DFT results

| Formula | Symmetry | Theory | Total moment μ_tot [μB per formula unit] |
|---|---|---|---|
| alpha-MnTe | P63/mmc | revTPSS | 0.00 |
| Co2MnSn | Fm-3m | LAK | 6.0 |